DFT results

Q: What does DFT-r2SCAN give for post-perovskite calcium ruthenium trioxide (at 300 kelvin)?
A: The median heat-carrier MFP is 26 nm, the median heat-carrier speed is 3.6 km/s and the thermal-conductivity-weighted median phonon lifetime is 6.6 ps.

Q: What does r²SCAN+rVV10 give for tetragonal Al2CaTe4 in P4/nbm (at 300 kelvin)?
A: The median heat-carrier MFP is 17 nm, the median heat-carrier speed is 1.9 km/s and the thermal-conductivity-weighted median phonon lifetime is 8.6 ps.

Task: estimate the DFT-r2SCAN result for brownmillerite GaScSr2O5 (at 600 kelvin).
Answer: median heat-carrier MFP 12 nm, median heat-carrier speed 3.0 km/s and thermal-conductivity-weighted median phonon lifetime 3.1 ps

Task: estimate the DFT-r2SCAN result for Ba2MgH6 in P-3m1 (at 300 K).
Answer: median heat-carrier MFP 50 nm, median heat-carrier speed 2.5 km/s and thermal-conductivity-weighted median phonon lifetime 17 ps

Q: What does DFT-r2SCAN give for orthorhombic MgCaGe in Pnma (at 300 kelvin)?
A: The median heat-carrier MFP is 26 nm, the median heat-carrier speed is 3.0 km/s and the thermal-conductivity-weighted median phonon lifetime is 9.0 ps.

Task: estimate the r²SCAN+rVV10 result for monoclinic MgY2Te4 in C2/m (at 600 kelvin).
Answer: median heat-carrier MFP 12 nm, median heat-carrier speed 1.8 km/s and thermal-conductivity-weighted median phonon lifetime 6.9 ps

Q: What does DFT-r2SCAN give for trigonal SnBiSbO6 in P-31c (at 300 kelvin)?
A: The median heat-carrier MFP is 23 nm, the median heat-carrier speed is 2.3 km/s and the thermal-conductivity-weighted median phonon lifetime is 11 ps.

Q: What does DFT-r2SCAN give for monoclinic ZrCe2Ca3N6 in C2/m (at 300 kelvin)?
A: The median heat-carrier MFP is 43 nm, the median heat-carrier speed is 3.8 km/s and the thermal-conductivity-weighted median phonon lifetime is 9.7 ps.